When HgAs2 (space group C2/m) is calculated with r2SCAN+D4, the cell volume V (Z = 2) is 147.8 Å³.
When Ti3VB4 (titanium vanadium boride) (space group Pm) is calculated with PBEsol, the unit cell volume is 79.92 Å³ and the number of atoms in the cell is 8.
We ran r2SCAN on GeSeO (space group P31) and found that its conventional cell volume is 189.9 Å³, its number of atoms in the cell is 9 and its volume per atom is 21.10 Å³.
When UAu2Al2 (space group C2/m) is calculated with r2SCAN, the cell volume V (10 atoms) is 213.7 Å³ and the volume per atom is 21.37 Å³.
When MgCu2SnS4 (magnesium copper tin sulfide) (space group P-42m) is calculated with PBEsol, the unit-cell volume is 161.7 Å³ and the number of formula units Z is 1.
We ran r2SCAN+rVV10 on cubic Laves phase ScNi2 and found that its volume of the conventional unit cell is 319.2 Å³ and its number of atoms in the cell is 24.
When CsScGeS3 (space group P21/m) is calculated with r2SCAN+rVV10, the cell volume V is 321.5 Å³, the number of formula units Z is 2 and the volume per atom is 26.79 Å³.
We ran r2SCAN on Nb2Ni3S8 (niobium nickel sulfide) (space group Pbam) and found that its conventional cell volume is 491.7 Å³, its number of formula units Z is 2 and its volume per atom is 18.91 Å³.